DFT results

| Crystal | Symmetry | Method | Conventional cell volume [Å³] | Number of formula units Z |
|---|---|---|---|---|
| Li4BeB2N4 | P2 | r²SCAN | 105.6 | 1 |